## CdRh2O4 (Fd-3m)
DFT (r2SCAN) results
phonon entropy S$_{ph}$(50 K): 8.4 J/(mol K)
phonon entropy S$_{ph}$(100 K): 31.5 J/(mol K)
phonon entropy S$_{ph}$(200 K): 81.2 J/(mol K)
phonon entropy S$_{ph}$(298 K): 127.4 J/(mol K)
phonon entropy S$_{ph}$(600 K): 231.0 J/(mol K)
phonon entropy S$_{ph}$(1000 K): 315.7 J/(mol K)

## Y$_{3}$Pd (Pnma)
DFT (r2SCAN) results
energy above the ground-state hull: 0.0 meV per atom
cohesive energy: 4.60 eV per atom
total DOS at the Fermi energy: 0.92 per eV per atom
bare electronic specific heat coefficient γ: 8.72 mJ/(mol K²)
crystallographic density D$_{x}$: 5.48 g/cm³

## SrGa4O7 (Pmn21)
DFT (r2SCAN) results
phonon entropy S$_{ph}$(50 K): 28 J/(mol K)
phonon entropy S$_{ph}$(100 K): 83 J/(mol K)
phonon entropy S$_{ph}$(200 K): 182 J/(mol K)
phonon entropy S$_{ph}$(298 K): 264 J/(mol K)
phonon entropy S$_{ph}$(600 K): 440 J/(mol K)
phonon entropy S$_{ph}$(1000 K): 586 J/(mol K)

## BaMgTe$_{2}$ (Pnma)
r²SCAN+rVV10, harmonic results
r²SCAN maximum phonon frequency ω$_{max}$: 290 cm^-1
r²SCAN-calculated S$_{vib}$ at 298 K: 180.8 J/(mol K)
softest unstable phonon frequency calculated with the r2SCAN functional (negative, or 0 if there is none): 0 cm^-1
RMS displacement of Te along one axis at 0 K (r2SCAN): 0.0424 Å
r2SCAN Te-projected mean phonon frequency ⟨ω⟩: 88 cm^-1
average force constant of the Te atoms from the r2SCAN meta-GGA: 69 N/m

## Pt$_{3}$Bi$_{2}$Sb (Cmcm)
DFT (r2SCAN) results
energy above the ground-state hull: 0.0 meV per atom
cohesive energy: 4.36 eV per atom
total DOS at the Fermi energy: 0.45 per eV per atom
bare electronic specific heat coefficient γ: 6.30 mJ/(mol K²)
crystallographic density D$_{x}$: 13.98 g/cm³
SOC-corrected formation energy: -0.235 eV per atom

## Y3Pt4Si2 (C2/m)
DFT (r2SCAN) results
energy above the ground-state hull: 32 meV per atom
cohesive energy: 6.21 eV per atom
total DOS at the Fermi energy: 0.43 per eV per atom
bare electronic specific heat coefficient γ: 9.09 mJ/(mol K²)
crystallographic density D$_{x}$: 10.53 g/cm³
SOC-corrected formation energy: -1.259 eV per atom

## PtPd$_{2}$Ni$_{6}$ (C2/m)
PBEsol+DMFT results
Sommerfeld parameter γ: 147.69 mJ/(mol K²)

## La$_{2}$W$_{2}$C$_{3}$ (P2$_{1}$/c)
DFT (r2SCAN) results
energy above the ground-state hull: 0.0 meV per atom
cohesive energy: 6.93 eV per atom
total DOS at the Fermi energy: 0.40 per eV per atom
bare electronic specific heat coefficient γ: 6.51 mJ/(mol K²)
crystallographic density D$_{x}$: 9.86 g/cm³
SOC-corrected formation energy: -0.251 eV per atom

## BaCu$_{3}$SbO$_{5}$ (P222$_{1}$)
PET-MAD, harmonic, on a structure that the potential relaxed and DFT didn't results
upper edge divided by lower edge of the lowest-frequency gap in the phonon spectrum computed with a machine-learning force field (1 without a gap): 1.09
zero-point energy from a machine-learned potential: 55.3 meV per atom
S$_{vib}$ (298 K, MLIP): 267 J/(mol K)

## LaNb$_{2}$Ir$_{2}$ (Fmmm)
PBEsol+DMFT results
Sommerfeld parameter γ: 8.160 mJ/(mol K²)

## ZrIrPtZn (I-4m2)
DFT (r2SCAN) results
energy above the ground-state hull: 0.0 meV per atom
cohesive energy: 5.85 eV per atom
total DOS at the Fermi energy: 0.29 per eV per atom
bare electronic specific heat coefficient γ: 2.72 mJ/(mol K²)
crystallographic density D$_{x}$: 14.21 g/cm³
SOC-corrected formation energy: -0.840 eV per atom

## Zr5Co4Ru (P4/mmm)
DFT (r2SCAN) results
energy above the ground-state hull: 4 meV per atom
cohesive energy: 5.76 eV per atom
total DOS at the Fermi energy: 0.53 per eV per atom
bare electronic specific heat coefficient γ: 12.4 mJ/(mol K²)
crystallographic density D$_{x}$: 7.89 g/cm³

## HfTi$_{2}$SnC (P4/mmm)
DFT (r2SCAN) results
energy above the ground-state hull: 92 meV per atom
cohesive energy: 5.94 eV per atom
total DOS at the Fermi energy: 0.38 per eV per atom
bare electronic specific heat coefficient γ: 4.50 mJ/(mol K²)
crystallographic density D$_{x}$: 8.27 g/cm³
SOC-corrected formation energy: -0.620 eV per atom

## Be$_{5}$Ti (P6/mmm)
PET-OMAD-S (machine-learned potential) results
min. optical phonon freq. at Γ (imag. as negative): 286.5 cm^-1
α$_{V}$/3 (300 K): 10.02 10⁻⁶/K
in-plane (⊥ c) coefficient of linear thermal expansion at 300 K: 7.932 10⁻⁶/K
linear thermal expansion coefficient parallel to the c axis at 300 K: 14.19 10⁻⁶/K
overall Grueneisen parameter (T = 300 K): 1.186
isobaric heat capacity at 300 K: 101.58 J/(mol K)

## HfTa$_{3}$Nb (Cmcm)
DFT (r2SCAN) results
energy above the ground-state hull: 78 meV per atom
cohesive energy: 7.26 eV per atom
total DOS at the Fermi energy: 1.31 per eV per atom
bare electronic specific heat coefficient γ: 15.45 mJ/(mol K²)
crystallographic density D$_{x}$: 14.42 g/cm³
SOC-corrected formation energy: 0.069 eV per atom

## scheelite-type scandium vanadate (ScVO4)
a learned potential, harmonic, at constant volume, on a structure that the potential relaxed and DFT didn't results
lattice specific heat C$_{v}$ at 298 K (harmonic phonons, ML potential): 108.0 J/(mol K)

## Pd$_{4}$Cu$_{3}$Zn$_{2}$ (P-3m1)
DFT (r2SCAN) results
energy above the ground-state hull: 52 meV per atom
cohesive energy: 3.77 eV per atom
total DOS at the Fermi energy: 0.31 per eV per atom
bare electronic specific heat coefficient γ: 6.57 mJ/(mol K²)
crystallographic density D$_{x}$: 10.31 g/cm³

## calcium diazenide (CaN2) (I4/mmm)
DFT (r2SCAN) results
specific heat capacity at 300 K: 0.910 J/g·K
electronic heat capacity: 0.3 J/(mol K)

## AgAuAl (Cmcm)
DFT (r2SCAN) results
energy above the ground-state hull: 57 meV per atom
cohesive energy: 3.52 eV per atom
total DOS at the Fermi energy: 0.23 per eV per atom
bare electronic specific heat coefficient γ: 1.62 mJ/(mol K²)
crystallographic density D$_{x}$: 11.04 g/cm³
SOC-corrected formation energy: -0.235 eV per atom

## RhPt$_{4}$(0001) surface (R-3m), film thickness 11.2 Å
PBEsol+DMFT results
Sommerfeld parameter γ: 26.870 mJ/(mol K²)

## stannite Cu₂HgSnTe₄
r²SCAN, harmonic results
r²SCAN-calculated S$_{vib}$ at 298 K: 362.4 J/(mol K)
r2SCAN frequency of the highest-lying Γ phonon before the LO-TO correction: 187 cm^-1
softest unstable phonon frequency calculated with the r2SCAN functional (negative, or 0 if there is none): 0 cm^-1
lowest Γ-point optical phonon frequency (r2SCAN, negative if imaginary): 36 cm^-1
mean phonon wavenumber at the r²SCAN level: 108 cm^-1
ZPVE (r²SCAN): 20.1 meV per atom

## HfZr$_{5}$Zn$_{6}$ (Cmmm)
DFT (r2SCAN) results
energy above the ground-state hull: 6 meV per atom
cohesive energy: 3.94 eV per atom
total DOS at the Fermi energy: 0.16 per eV per atom
bare electronic specific heat coefficient γ: 4.7 mJ/(mol K²)
crystallographic density D$_{x}$: 7.80 g/cm³
SOC-corrected formation energy: -0.309 eV per atom

## La$_{2}$Fe$_{4}$Sb$_{5}$ (Cm)
DFT (r2SCAN) results
energy above the ground-state hull: 97 meV per atom
cohesive energy: 4.04 eV per atom
total DOS at the Fermi energy: 0.45 per eV per atom
bare electronic specific heat coefficient γ: 11.8 mJ/(mol K²)
crystallographic density D$_{x}$: 7.19 g/cm³
SOC-corrected formation energy: -0.473 eV per atom

## TiNbPt$_{2}$Si$_{2}$ (P2$_{1}$/c), m/n superlattice, m = 2, n = 2
PBEsol+DMFT results
Sommerfeld parameter γ: 11.046 mJ/(mol K²)

## SrCu2F8 (I-4)
DFT (r2SCAN) results
molar heat capacity at constant volume at 50 K: 63 J/(mol K)
molar heat capacity at constant volume at 100 K: 123 J/(mol K)
molar heat capacity at constant volume at 200 K: 191 J/(mol K)
molar heat capacity at constant volume at 298 K: 226 J/(mol K)
molar heat capacity at constant volume at 600 K: 260 J/(mol K)
molar heat capacity at constant volume at 1000 K: 268 J/(mol K)

## LaIr$_{2}$Zn$_{2}$B (P4/mmm)
DFT (r2SCAN) results
energy above the ground-state hull: 23 meV per atom
cohesive energy: 5.18 eV per atom
total DOS at the Fermi energy: 0.19 per eV per atom
bare electronic specific heat coefficient γ: 2.70 mJ/(mol K²)
crystallographic density D$_{x}$: 11.2 g/cm³
SOC-corrected formation energy: -0.615 eV per atom

## rhombohedral iron trifluoride (FeF3)
harmonic phonons (r²SCAN+U, with PBEsol+U's Born charges) results
r2SCAN+U top-to-bottom frequency ratio of the first phonon gap (1 if gapless): 1.13
zero-point vibrational energy (ZPVE) calculated with r2SCAN+U: 54.7 meV per atom
vibrational entropy at 298 K (r2SCAN+U): 90.4 J/(mol K)
phonon heat capacity at 298 K in the harmonic approximation (r2SCAN+U): 82.4 J/(mol K)
expt.: standard entropy = 98.4 J/(mol K) (298 K), heat capacity = 91 J/(mol K) (D0_12, 298 K)

## Ca$_{5}$In$_{6}$ (Immm)
DFT (r2SCAN) results
energy above the ground-state hull: 108 meV per atom
cohesive energy: 2.74 eV per atom
total DOS at the Fermi energy: 0.42 per eV per atom
bare electronic specific heat coefficient γ: 11.0 mJ/(mol K²)
crystallographic density D$_{x}$: 4.68 g/cm³

## YMg$_{6}$Al (Amm2)
DFT (r2SCAN) results
energy above the ground-state hull: 107 meV per atom
cohesive energy: 2.28 eV per atom
total DOS at the Fermi energy: 0.53 per eV per atom
bare electronic specific heat coefficient γ: 10.00 mJ/(mol K²)
crystallographic density D$_{x}$: 2.36 g/cm³

## a-Zr$_{16.3}$Si$_{11.7}$Hf$_{5.3}$O$_{66.7}$
r²SCAN+rVV10 results
remark: a learned potential made the glass
vibrational entropy at 300 K: 2.08 k_B per atom
zero-point vibrational energy: 80.8 meV per atom

## Co$_{2}$AlGe$_{2}$ (P3m1)
r²SCAN+rVV10, harmonic, at constant volume results
harmonic heat capacity C$_{V}$ at 298 K (r2SCAN): 112.5 J/(mol K)

## Ni$_{2}$SnSb (P-6m2)
PBEsol+DMFT results
Sommerfeld parameter γ: 6.324 mJ/(mol K²)